monoclinic K2CrSnF6 (C2/m)
functional: r2SCAN+U
Curie Weiss temperature: -4.0 K

monoclinic MgMoF5 (C2/c)
functional: r2SCAN+U
Curie Weiss temperature: -9.5 K